Calculated properties

formula & space group & method & energy of the lowest unoccupied d state relative to the CBM (G0W0 on HSE06) [eV] \\
\hline
beta-Mn2V2O7 & C2/m & spin-polarised G0W0 from HSE06 & 0.00 \\